Computed values

Formula & Space group & Theory & Electronic permittivity in r2SCAN \\
\hline
Br3 Cl16 Li1 Rb4 Sn8 Te1 & P1, no. 1 & r2SCAN, on the structure from HSEsol & 3.94 \\